DFT results

ZnCd₃S₄ (Pm, #6) was studied in Stillinger-Weber (force field), where its unit cell volume equals 187.9 Å³, its number of formula units Z equals 1 and its volume per atom equals 23.49 Å³.
Within PBEsol, Cd₃Mg₂O₅ (Imm2, #44) is found to have a unit cell volume of 284.4 Å³, a number of formula units Z of 2 and a volume per atom of 14.22 Å³.
Within MACE-MPA-0 (machine-learned potential), FeZr₆S₂ (P6̄2m, #189) is found to have a unit cell volume (Z = 1) of 165.1 Å³ and a volume per atom of 18.34 Å³.
LiS₈ (C2/m, #12) was studied in BEEF-vdW, where its unit cell volume equals 406.9 Å³ and its number of formula units Z equals 2.
Within PBEsol, Al₆P₂AsSb₃ (P3m1, #156) is found to have a unit cell volume (12 atoms) of 300.2 Å³.
Within r²SCAN+rVV10, La7Po8 (Fm-3m) is found to have a unit cell volume of 2275 Å³ and a number of atoms in the cell of 60.
Within LAK, A15 niobium-germanium is found to have a unit cell volume (8 atoms) of 144.6 Å³ and a volume per atom of 18.08 Å³.
Mo₃Ti₃Ge₂Si (P6̄2m, #189) was studied in TPSS, where its unit cell volume (Z = 1) equals 138.0 Å³ and its volume per atom equals 15.34 Å³.
TiPbKCsO₄ (R3, #146) was studied in r2SCAN, where its unit cell volume (hexagonal axes, Z = 3) equals 530.4 Å³ and its volume per atom equals 22.10 Å³.
NbTi₇ (Im3̄m, #229) was studied in PBE, where its unit cell volume (16 atoms) equals 275.8 Å³.
Within r2SCAN, Rh₆USi₄ (P6̄m2, #187) is found to have a unit cell volume of 159.1 Å³ and a number of atoms in the cell of 11.
CdRbP (P6̄m2, #187) was studied in PET-OMAD-S (machine-learned potential), where its unit cell volume equals 88.58 Å³ and its number of atoms in the cell equals 3.
La₂HPO₂ (Cm, #8) was studied in r²SCAN+D4, where its unit cell volume (Z = 2) equals 208.4 Å³.
Within MACE-MPA-0 (machine-learned potential), NiFeB (Fmmm, #69) is found to have a unit cell volume (Z = 8) of 214.0 Å³ and a volume per atom of 8.917 Å³.
CoCu₂F₈ (P1̄, #2) was studied in r²SCAN+U+rVV10, where its unit cell volume (11 atoms) equals 128.8 Å³.
NbK₃O₄ (Imm2, #44) was studied in r2SCAN, where its unit cell volume equals 360.7 Å³ and its number of atoms in the cell equals 16.